compound	space group	method	cell volume V (Z = 4) [Å³]
monoclinic RuS4	C2/c	r²SCAN+D3(BJ)	438.4